Calculated properties

Zn3BeO4 [No. 31], temp. 600 K by r2SCAN meta-GGA -> frequency below which heat is carried (50%) 69 cm-1, frequency below which heat is carried (90%) 148 cm-1
Pd2ZrIn [Fm-3m] by B3LYP -> volume 19 Å³ per atom